Compound, Symmetry, System, Theory, Result
Sr5Bi2Te2S6, P-3m1, at 300 K, r²SCAN+rVV10, grain-interior phonon thermal conductivity parallel to a at 100 nm grain size 2.6 W/(m K); grain-interior phonon thermal conductivity parallel to b at 100 nm grain size 2.6 W/(m K); c-axis κ_ph within one 100 nm crystallite 0.39 W/(m K)
Pt3Se4 (0001), R-3m, -, r²SCAN+rVV10, surface formation energy 0.3 J/m^2
LaRhPtGa2, P4/nmm, -, DFT-r2SCAN, 5d-projected local density of states at the Fermi level per eV per lanthanum atom 0.86; 4f-projected local density of states at the Fermi level per eV per lanthanum atom 0.11; 4d-projected local density of states at the Fermi level per eV per rhodium atom 0.58; 5d-projected local density of states at the Fermi level per eV per platinum atom 0.61; 4s-projected local density of states at the Fermi level per eV per gallium atom 0.061; 4p-projected local density of states at the Fermi level per eV per gallium atom 0.61
K2PaWO6, Fm-3m, -, DFT-r2SCAN, plasma energy 1.84 eV; RMS Fermi velocity 2.00 ×10⁵ m/s; ρλ 31.6 ×10⁻¹⁶ Ω m²; spin polarization P of the electric current 100 %